{"compound": "LiOH(001) on BiOF(001)", "method": "r2SCAN+rVV10 with HSE06 band edges", "valence band offset ΔEv (positive if lower in BiOF) [eV]": 0.837, "conduction band offset ΔEc (positive if lower in BiOF) [eV]": 2.82}